Calculated properties

Crystal & Space group & Theory & Remark & Result \\
\hline
L12 TiAl3 & Pm-3m & PBEsol & - & unit cell volume 61.73 Å³; number of formula units Z 1; volume per atom 15.43 Å³ \\
Y2N3 & P-3m1 & PET-OMat-S (machine-learned potential) & doubtful: it relaxed to a cell whose proportions differ from the given one's by over 8% & volume of the conventional unit cell 72.09 Å³; number of formula units Z 1 \\
Ca3MgO4 & P4/mmm & r²SCAN & - & unit cell volume (Z = 1) 102.6 Å³; volume per atom 12.83 Å³ \\
LaLu3Se4F4 & No. 44 & r²SCAN & - & cell volume V (Z = 2) 531.1 Å³; volume per atom 22.13 Å³ \\
tungsten nitride (W3N5) & No. 63 & r²SCAN & - & cell volume 736.0 Å³; number of formula units Z 8 \\
intermetallic BaLaPd6 & No. 123 & r²SCAN & - & cell volume (Z = 1) 154.1 Å³ \\
Mn2O3 & Pbca & vdW-DF2 & - & volume of the conventional unit cell (80 atoms) 900.0 Å³ \\
SrCaS2O8 & No. 148 & PET-OMat-S+D3(BJ) (machine-learned potential) & - & conventional cell volume (hexagonal axes) 466.3 Å³; number of formula units Z 3; volume per atom 12.95 Å³ \\
Ba4Na4Se3SF4 & No. 107 & r²SCAN & - & cell volume V (Z = 2) 760.9 Å³ \\
Eu2Ag2Al & Immm & r²SCAN & - & cell volume (10 atoms) 253.0 Å³ \\
gallium aluminum phosphide (Ga5AlP6) & No. 8 & PBEsol & - & unit cell volume 483.4 Å³; number of formula units Z 2 \\
intermetallic Ti4MoCo & No. 65 & EAM (force field) & - & cell volume (12 atoms) 195.5 Å³ \\
TmWO4Cl & No. 2 & r²SCAN & - & volume of the conventional unit cell 236.2 Å³; number of atoms in the cell 14 \\
AlBiO4 & P63mc & PBE & - & cell volume 316.8 Å³; number of atoms in the cell 12; volume per atom 26.40 Å³ \\
Ti3SiO6 & No. 63 & r2SCAN+U & - & unit cell volume 857.6 Å³; number of atoms in the cell 80 \\
Ni & I4/mmm & WC & - & cell volume V (2 atoms) 20.64 Å³; volume per atom 10.32 Å³ \\